Simulation summary

formula & symmetry & lab value & functional & remark & zone-center transverse-optic mode frequency ω$_{TO}$ [1/cm] \\
\hline
InP (indium monophosphide) & - & zone-centre TO phonon = 9.11 THz (cubic) & rev-vdW-DF2 & - & 290 \\
ZnCo$_{2}$O$_{4}$ (zinc cobaltite) & Fd$\bar{3}$m & - & LDA & the highest polar mode's & 659 \\
orthorhombic YFeO3 & Pnma & - & PBE+U & the highest polar mode's & 521 \\